Computed values

| Formula | Symmetry | Theory | Result |
|---|---|---|---|
| VGa24In7N32 | P-43m, #215 | DFT-r2SCAN | unit cell volume (64 atoms) 784.6 Å³ |
| S4As2F12 | C2/m, #12 | DFT-r2SCAN | conventional cell volume 589.7 Å³; number of formula units Z 2 |
| GeTaCSn | Pmm2, #25 | DFT-r2SCAN | volume of the unit cell (4 atoms) 78.07 Å³ |
| AgNb2F12 | P-1, #2 | r2SCAN+D3(BJ) | cell volume V 214.7 Å³; number of atoms in the cell 15 |